DFT results

W2S3Te in P3m1 by rVV10 → volume of the unit cell (6 atoms) 122.1 Å³
C20H12ClNO4S in P-1 by r²SCAN+rVV10 → volume of the unit cell (Z = 2) 806.5 Å³
PbGe in F-43m by r²SCAN+rVV10 → volume of the unit cell (8 atoms) 251.5 Å³
NaNiF3 in Cmcm by PBEsol → volume of the unit cell (Z = 4) 221.2 Å³
InAlP2 in P3m1 by r²SCAN → volume of the unit cell 91.93 Å³, number of atoms in the cell 4
Ba2CaB6O12 in R-3m by r²SCAN → volume of the unit cell (hexagonal axes, 63 atoms) 696.8 Å³
YPd3P in I4mm by PET-OMAD-S (machine-learned potential) → volume of the unit cell 169.1 Å³, number of formula units Z 2
Hf3NbRu2 in I-4m2 by r²SCAN → volume of the unit cell 431.8 Å³, number of formula units Z 4
Co2Mn3SbO8 in R-3m by PBE+U → volume of the unit cell (hexagonal axes, Z = 3) 506.5 Å³, volume per atom 12.06 Å³
MgCdHg2Se4 in P-1 by PET-OMat-S (machine-learned potential) (remark: doubtful: it relaxed to a cell whose proportions differ from the given one's by over 8%) → volume of the unit cell 464.8 Å³, number of formula units Z 2
Fe2GeO5 in P2_1/c by r²SCAN → volume of the unit cell 309.8 Å³, number of formula units Z 4
InTaS2 in P6_3/mmc by r²SCAN → volume of the unit cell 167.7 Å³, number of formula units Z 2, volume per atom 20.96 Å³
TiMoNi2Zn2 in P-3m1 by HSE06 → volume of the unit cell 77.98 Å³, number of formula units Z 1
LiMg3W2Pd18 in I4mm by HSE06 → volume of the unit cell 721.4 Å³, number of atoms in the cell 48
MgLaAg2Zn2 in P-3m1 by PBEsol → volume of the unit cell (6 atoms) 121.4 Å³, volume per atom 20.24 Å³
SrCaSn in P-62m by r²SCAN → volume of the unit cell (9 atoms) 316.0 Å³